Simulation summary

Sc6WO12 in R-3 / HSE06 hybrid DFT / total magnetic moment: 0.00 μB per formula unit
LiZr2Cd5 in I4/mmm / r2SCAN meta-GGA / total magnetic moment: 0.00 μB per formula unit
Mn2PCl in P4mm / TPSS / total magnetic moment: 0.00 μB per formula unit
Ta2Ir5Si in P4/mmm / r2SCAN meta-GGA / total magnetic moment: 0.00 μB per formula unit
BF8Sb in #63 / r2SCAN meta-GGA / total magnetic moment: 0.00 μB per formula unit
S10Sn3V2 in #12 / r2SCAN meta-GGA (remark: another spin order may be lower) / total magnetic moment: 2.00 μB per formula unit
ferric vanadate in #82 / r²SCAN+U / total magnetic moment: 0.00 μB per formula unit
Nb2SnC MAX phase in P63/mmc / r2SCAN meta-GGA / total magnetic moment: 0.00 μB per formula unit
BeBiCl5 in #57 / r²SCAN+rVV10 / total magnetic moment: 0.00 μB per formula unit
B4PtTa5 in #59 / DFT (PBE) / total magnetic moment: 0.00 μB per formula unit
F9K3Na2Zn in #164 / r2SCAN meta-GGA / total magnetic moment: 2.00 μB per formula unit
Ge4MnSe5 in #79 / r2SCAN meta-GGA / total magnetic moment: 0.00 μB per formula unit